DFT results

As3 Ir1 Os1 Sn1 (Pm) (element: Sn) was studied in a learned potential, harmonic, on a structure that the potential relaxed and DFT didn't, where its ratio of the lowest phonon gap's upper edge to its lower (1 if there is no gap) by a learned potential equals 1, its zero-point energy by a learned potential equals 33.5 meV per atom, its vibrational entropy at 298 K by a learned potential equals 186.6 J/(mol K), its mean frequency of Sn's vibrations by a learned potential equals 162 cm⁻¹ and its root-mean-square displacement of Sn along one axis at 298 K by a learned potential equals 0.064 Å.

Within PET-MAD, harmonic, on a structure that the potential relaxed and DFT didn't, N1 Pd1 Sr1 (P4₂/mmc) is found to have a ratio of the lowest phonon gap's upper edge to its lower (1 if there is no gap) by a learned potential of 1.09, a zero-point energy by a learned potential of 46.5 meV per atom and a vibrational entropy at 298 K by a learned potential of 88.8 J/(mol K).

Within a learned potential, harmonic, on a structure that the potential relaxed and DFT didn't, Fe1 Nb1 P1 (Pnma) is found to have a ratio of the lowest phonon gap's upper edge to its lower (1 if there is no gap) by a learned potential of 1.2, a zero-point energy by a learned potential of 51.2 meV per atom and a vibrational entropy at 298 K by a learned potential of 65.4 J/(mol K).

Within a learned potential, harmonic, on a structure that the potential relaxed and DFT didn't, K2 Nb2 O12 Si3 (P2₁3) is found to have a ratio of the lowest phonon gap's upper edge to its lower (1 if there is no gap) by a learned potential of 1.05, a zero-point energy by a learned potential of 81.4 meV per atom and a vibrational entropy at 298 K by a learned potential of 369 J/(mol K).

KAg2VO4 (I-42m) was studied in a learned potential, harmonic, on a structure that the potential relaxed and DFT didn't, where its ratio of the lowest phonon gap's upper edge to its lower (1 if there is no gap) by a learned potential equals 1.03, its zero-point energy by a learned potential equals 52.4 meV per atom and its vibrational entropy at 298 K by a learned potential equals 248.8 J/(mol K).

Within PET-MAD, harmonic (on a structure that the potential relaxed and DFT didn't), Ba1 Cd2 Tl2 (I4/mmm) (element: Ba) is found to have a ratio of the lowest phonon gap's upper edge to its lower (1 if there is no gap) by a learned potential of 1, a zero-point energy by a learned potential of 13.7 meV per atom, a vibrational entropy at 298 K by a learned potential of 266.5 J/(mol K), a harmonic heat capacity at 298 K by a learned potential of 123.0 J/(mol K), a mean frequency of Ba's vibrations by a learned potential of 66 cm⁻¹ and a root-mean-square displacement of Ba along one axis at 298 K by a learned potential of 0.125 Å.

Within PET-MAD, harmonic, on a structure that the potential relaxed and DFT didn't, RbLuO2 (R-3m) (element: Lu) is found to have a ratio of the lowest phonon gap's upper edge to its lower (1 if there is no gap) by a learned potential of 1.23, a zero-point energy by a learned potential of 43.6 meV per atom, a vibrational entropy at 298 K by a learned potential of 113.2 J/(mol K), a mean frequency of Lu's vibrations by a learned potential of 131 cm⁻¹, a mean force constant of Lu by a learned potential of 213 N/m and a root-mean-square displacement of Lu along one axis at 0 K by a learned potential of 0.0297 Å.

K2NbClF6 (Fmm2) was studied in PET-MAD, harmonic (on a structure that the potential relaxed and DFT didn't), where its ratio of the lowest phonon gap's upper edge to its lower (1 if there is no gap) by a learned potential equals 1.08, its zero-point energy by a learned potential equals 46.7 meV per atom, its vibrational entropy at 298 K by a learned potential equals 296 J/(mol K) and its harmonic heat capacity at 298 K by a learned potential equals 213 J/(mol K).

Within a learned potential, harmonic, on a structure that the potential relaxed and DFT didn't, ZnSnSb2 (I-42d) (element: Sb) is found to have a ratio of the lowest phonon gap's upper edge to its lower (1 if there is no gap) by a learned potential of 1, a zero-point energy by a learned potential of 24.4 meV per atom, a vibrational entropy at 298 K by a learned potential of 163.2 J/(mol K), a mean frequency of Sb's vibrations by a learned potential of 125 cm⁻¹ and a root-mean-square displacement of Sb along one axis at 298 K by a learned potential of 0.108 Å.

Au3 In3 La1 Mg1 (Pmm2) (element: La) was studied in a learned potential, harmonic, on a structure that the potential relaxed and DFT didn't, where its ratio of the lowest phonon gap's upper edge to its lower (1 if there is no gap) by a learned potential equals 1.19, its zero-point energy by a learned potential equals 21.1 meV per atom, its vibrational entropy at 298 K by a learned potential equals 351.2 J/(mol K), its mean frequency of La's vibrations by a learned potential equals 76 cm⁻¹ and its root-mean-square displacement of La along one axis at 298 K by a learned potential equals 0.107 Å.

Ir3CuZn2Al2 (P4/mmm) (element: Cu) was studied in PET-OMAD, harmonic, on a structure that the potential relaxed and DFT didn't, where its ratio of the lowest phonon gap's upper edge to its lower (1 if there is no gap) by a learned potential equals 1.19, its zero-point energy by a learned potential equals 35.4 meV per atom, its vibrational entropy at 298 K by a learned potential equals 248.8 J/(mol K), its mean frequency of Cu's vibrations by a learned potential equals 150 cm⁻¹, its mean force constant of Cu by a learned potential equals 94 N/m and its root-mean-square displacement of Cu along one axis at 0 K by a learned potential equals 0.0452 Å.

Within PET-OMAD, harmonic (on a structure that the potential relaxed and DFT didn't), NaCuS (Cmcm) (element: Cu) is found to have a ratio of the lowest phonon gap's upper edge to its lower (1 if there is no gap) by a learned potential of 1.12, a zero-point energy by a learned potential of 32.4 meV per atom, a vibrational entropy at 298 K by a learned potential of 106.2 J/(mol K), a harmonic heat capacity at 298 K by a learned potential of 69.3 J/(mol K), a mean frequency of Cu's vibrations by a learned potential of 141 cm⁻¹ and a root-mean-square displacement of Cu along one axis at 298 K by a learned potential of 0.148 Å.

Bi1 F6 Y1 (Amm2) was studied in a learned potential, harmonic, on a structure that the potential relaxed and DFT didn't, where its ratio of the lowest phonon gap's upper edge to its lower (1 if there is no gap) by a learned potential equals 1.07, its zero-point energy by a learned potential equals 46.6 meV per atom and its vibrational entropy at 298 K by a learned potential equals 201.6 J/(mol K).

As1 Cl6 Rb1 (R3̄) was studied in PET-MAD, harmonic (on a structure that the potential relaxed and DFT didn't), where its ratio of the lowest phonon gap's upper edge to its lower (1 if there is no gap) by a learned potential equals 1.44, its zero-point energy by a learned potential equals 31.1 meV per atom, its vibrational entropy at 298 K by a learned potential equals 301.6 J/(mol K) and its harmonic heat capacity at 298 K by a learned potential equals 185.6 J/(mol K).

Ni11 O25 Sr4 (P1̄) (element: Ni) was studied in a learned potential, harmonic, on a structure that the potential relaxed and DFT didn't, where its ratio of the lowest phonon gap's upper edge to its lower (1 if there is no gap) by a learned potential equals 1.04, its zero-point energy by a learned potential equals 77.0 meV per atom, its vibrational entropy at 298 K by a learned potential equals 628 J/(mol K) and its mean frequency of Ni's vibrations by a learned potential equals 352 cm⁻¹.

CsON3H2 (Pnma) was studied in a learned potential, harmonic, on a structure that the potential relaxed and DFT didn't, where its ratio of the lowest phonon gap's upper edge to its lower (1 if there is no gap) by a learned potential equals 1.25, its zero-point energy by a learned potential equals 148.0 meV per atom and its vibrational entropy at 298 K by a learned potential equals 180.6 J/(mol K).

Within a learned potential, harmonic, on a structure that the potential relaxed and DFT didn't, KNaAl2Si2O8 (P1) is found to have a ratio of the lowest phonon gap's upper edge to its lower (1 if there is no gap) by a learned potential of 1.02, a zero-point energy by a learned potential of 87.5 meV per atom and a vibrational entropy at 298 K by a learned potential of 246 J/(mol K).

Within a learned potential, harmonic, on a structure that the potential relaxed and DFT didn't, KNaAl2Si6O16 (Cm) is found to have a ratio of the lowest phonon gap's upper edge to its lower (1 if there is no gap) by a learned potential of 1.2, a zero-point energy by a learned potential of 96.2 meV per atom and a vibrational entropy at 298 K by a learned potential of 421 J/(mol K).

Within a learned potential, harmonic, on a structure that the potential relaxed and DFT didn't, Na3 Rh1 Si1 (P4/nmm) is found to have a ratio of the lowest phonon gap's upper edge to its lower (1 if there is no gap) by a learned potential of 1.48, a zero-point energy by a learned potential of 30.9 meV per atom and a vibrational entropy at 298 K by a learned potential of 177.0 J/(mol K).

K4 Te3 (R3̄m) was studied in a learned potential, harmonic, on a structure that the potential relaxed and DFT didn't, where its ratio of the lowest phonon gap's upper edge to its lower (1 if there is no gap) by a learned potential equals 1, its zero-point energy by a learned potential equals 17.3 meV per atom and its vibrational entropy at 298 K by a learned potential equals 332.5 J/(mol K).

Within a learned potential, harmonic, on a structure that the potential relaxed and DFT didn't, C2 Ho1 Li1 N4 (C2/m) is found to have a ratio of the lowest phonon gap's upper edge to its lower (1 if there is no gap) by a learned potential of 1.1, a zero-point energy by a learned potential of 104.5 meV per atom and a vibrational entropy at 298 K by a learned potential of 144.8 J/(mol K).

Within PET-MAD, harmonic (on a structure that the potential relaxed and DFT didn't), CH₉P₂O₂N (P1) is found to have a ratio of the lowest phonon gap's upper edge to its lower (1 if there is no gap) by a learned potential of 1.29, a zero-point energy by a learned potential of 206.9 meV per atom, a vibrational entropy at 298 K by a learned potential of 206 J/(mol K) and a harmonic heat capacity at 298 K by a learned potential of 152 J/(mol K).

Within PET-MAD, harmonic (on a structure that the potential relaxed and DFT didn't), Pd1 S6 Ta2 (C2/m) is found to have a ratio of the lowest phonon gap's upper edge to its lower (1 if there is no gap) by a learned potential of 1, a zero-point energy by a learned potential of 43.0 meV per atom, a vibrational entropy at 298 K by a learned potential of 248.4 J/(mol K) and a harmonic heat capacity at 298 K by a learned potential of 198.9 J/(mol K).

Within a learned potential, harmonic, on a structure that the potential relaxed and DFT didn't, C1 Li1 Se1 Y1 (C2/m) is found to have a ratio of the lowest phonon gap's upper edge to its lower (1 if there is no gap) by a learned potential of 1.34, a zero-point energy by a learned potential of 56.5 meV per atom and a vibrational entropy at 298 K by a learned potential of 99.2 J/(mol K).